DFT results

Rb3KCu2F9 (P-3m1); r2SCAN; calculated bandgap: 0.58 eV